YZrTe4 in P2/m; r²SCAN+rVV10; absorption of a small sphere in water (400 to 700 nm): 21 μm²/μm³; absorption of a small sphere in water (700 to 1350 nm): 8.7 μm²/μm³
CuIr2Mg8 in C2/m; r²SCAN; interband ε2 (3 eV): 11; interband ε2 (5 eV): 3.9